* Ta (Im-3m): TPSS cell volume 35.79 Å³, number of atoms in the cell 2, volume per atom 17.89 Å³
* AlGa3P2Sb2 (C2): r²SCAN unit cell volume 388.0 Å³, number of atoms in the cell 16
* CdZnTe2 (R3m, no. 160): r²SCAN unit cell volume (hexagonal axes, 12 atoms) 382.0 Å³
* Hf2CN (R-3m): r²SCAN volume of the unit cell (hexagonal axes, Z = 3) 144.7 Å³, volume per atom 12.06 Å³
* MgZn3Te4 (I-42m): r2SCAN+rVV10 unit cell volume (16 atoms) 470.4 Å³
* HgSnAs2 (I-42d): GGA-PBE volume of the unit cell 474.9 Å³, number of atoms in the cell 16
* Rb3AuPb4H2 (P-4m2, no. 115): r2SCAN+rVV10 unit cell volume 329.5 Å³, number of atoms in the cell 10
* SnSi2O4 (Pmc21): GGA-PBEsol unit cell volume (28 atoms) 318.5 Å³
* Ti4AlGe7 (I-4m2, no. 119): r²SCAN unit cell volume (24 atoms) 381.8 Å³
* HfZrSn2O8 (P422, no. 89): GGA-PBEsol volume of the conventional unit cell 133.3 Å³, number of formula units Z 1
* MgIn2ZrN4 (I-42m, no. 121): HSE cell volume (16 atoms) 236.6 Å³, volume per atom 14.79 Å³
* Cu2AgSn3Sb3 (R3, no. 146): r2SCAN+rVV10 cell volume V (hexagonal axes, Z = 3) 633.2 Å³